DFT-r2SCAN run on orthorhombic AlMoO7V (Pnma, orthorhombic), at T = 600 K finished: size of cubic forces relative to harmonic forces in per cent for classical thermal motion = 19, percent 4-phonon contribution to τ⁻¹ of heat-carrying phonons = 33, Wigner coherence term as a percentage of total κL = 47
DFT-r2SCAN run on cubic GeMg6O8 (Fm-3m, cubic), at T = 600 K finished: size of cubic forces relative to harmonic forces in per cent for classical thermal motion = 19, percent 4-phonon contribution to τ⁻¹ of heat-carrying phonons = 7, Wigner coherence term as a percentage of total κL = 12
DFT-r2SCAN run on double perovskite La2NaO6Os, at T = 300 K finished: size of cubic forces relative to harmonic forces in per cent for classical thermal motion = 16, percent 4-phonon contribution to τ⁻¹ of heat-carrying phonons = 6, Wigner coherence term as a percentage of total κL = 9
DFT-r2SCAN run on SnGeSi2 (I-42d), at 600 K finished: size of cubic forces relative to harmonic forces in per cent for classical thermal motion = 21, percent 4-phonon contribution to τ⁻¹ of heat-carrying phonons = 22, Wigner coherence term as a percentage of total κL = 1
r2SCAN+U run on monoclinic Ba2CoO7Si2, at T = 300 K finished: size of cubic forces relative to harmonic forces in per cent for classical thermal motion = 15, percent 4-phonon contribution to τ⁻¹ of heat-carrying phonons = 7, Wigner coherence term as a percentage of total κL = 11
r2SCAN+U run on beta-chromium(III) oxyhydroxide (Pmn21, orthorhombic), at T = 300 K finished: size of cubic forces relative to harmonic forces in per cent for classical thermal motion = 15, percent 4-phonon contribution to τ⁻¹ of heat-carrying phonons = 4, Wigner coherence term as a percentage of total κL = 0.00
DFT-r2SCAN run on rhombohedral ordered LiTa0.75Nb0.25O3 (R3, rhombohedral), at T = 300 K finished: size of cubic forces relative to harmonic forces in per cent for classical thermal motion = 15, percent 4-phonon contribution to τ⁻¹ of heat-carrying phonons = 6, Wigner coherence term as a percentage of total κL = 13
DFT-r2SCAN run on MgZn2S3 (Cmc21), at 600 K finished: size of cubic forces relative to harmonic forces in per cent for classical thermal motion = 29, percent 4-phonon contribution to τ⁻¹ of heat-carrying phonons = 18, Wigner coherence term as a percentage of total κL = 3
DFT-r2SCAN run on hexagonal BeLiSb (P63mc, hexagonal), at T = 600 K finished: size of cubic forces relative to harmonic forces in per cent for classical thermal motion = 28, percent 4-phonon contribution to τ⁻¹ of heat-carrying phonons = 26, Wigner coherence term as a percentage of total κL = 4
r2SCAN+U run on Ba3Fe3NbSi2O14 (P321), at 300 K finished: size of cubic forces relative to harmonic forces in per cent for classical thermal motion = 16, percent 4-phonon contribution to τ⁻¹ of heat-carrying phonons = 8, Wigner coherence term as a percentage of total κL = 23
r2SCAN+U run on GdFeO3 (Pnma), at 600 K finished: size of cubic forces relative to harmonic forces in per cent for classical thermal motion = 20, percent 4-phonon contribution to τ⁻¹ of heat-carrying phonons = 13, Wigner coherence term as a percentage of total κL = 22
DFT-r2SCAN run on monoclinic B4O8Th (C2/c, monoclinic), at T = 300 K finished: size of cubic forces relative to harmonic forces in per cent for classical thermal motion = 10, percent 4-phonon contribution to τ⁻¹ of heat-carrying phonons = 5, Wigner coherence term as a percentage of total κL = 4
r2SCAN+rVV10 run on monoclinic ordered BaI1.5Br0.5 (C2/m, monoclinic), at T = 300 K finished: size of cubic forces relative to harmonic forces in per cent for classical thermal motion = 27, percent 4-phonon contribution to τ⁻¹ of heat-carrying phonons = 11, Wigner coherence term as a percentage of total κL = 12
DFT-r2SCAN run on tetragonal ordered BeSn0.5Ge0.5As2 (I-4, tetragonal), at T = 600 K finished: size of cubic forces relative to harmonic forces in per cent for classical thermal motion = 22, percent 4-phonon contribution to τ⁻¹ of heat-carrying phonons = 12, Wigner coherence term as a percentage of total κL = 1
DFT-r2SCAN run on GdCuO3 (Pnma), at 600 K finished: size of cubic forces relative to harmonic forces in per cent for classical thermal motion = 23, percent 4-phonon contribution to τ⁻¹ of heat-carrying phonons = 8, Wigner coherence term as a percentage of total κL = 9
DFT-r2SCAN run on La2O2Se (P-3m1), at 300 K finished: size of cubic forces relative to harmonic forces in per cent for classical thermal motion = 14, percent 4-phonon contribution to τ⁻¹ of heat-carrying phonons = 5, Wigner coherence term as a percentage of total κL = 1